Calculated properties

LDA gives cobalt (I4/mmm) a unit cell volume of 20.38 Å³ and a number of atoms in the cell of 2. PBEsol gives AgAl (R-3m) a volume of the conventional unit cell (hexagonal axes, Z = 3) of 96.99 Å³.